First-principles data

PdPt2Sb2 (R-3m, no. 166), +2% uniaxial strain along [1-100]
functional: r²SCAN
density of states within about 0.2 eV of the Fermi level: 0.356 states/eV per atom
energy relative to the unstrained cell: 1.637 meV/atom
uniaxial stress, positive in tension: 1.313 GPa

Mo2Ru (I4/mmm, no. 139)
functional: GGA-PBEsol
density of states within about 0.2 eV of the Fermi level: 1.232 states/eV per atom
mean Fermi velocity: 4.180 10⁵ m/s
shear modulus (Hill average): 72.98 GPa
Young's modulus (Hill average): 201.7 GPa
elastic constant C11: 362.5 GPa
elastic constant C12: 262.7 GPa